DFT results

compound; symmetry; functional; mean Bader basin volume (Ca) [Å³]; mean Bader basin volume (Sn) [Å³]; mean Bader basin volume (Sb) [Å³]
Ca2SnSb4; #115; r²SCAN+rVV10; 15.0; 29.6; 37.4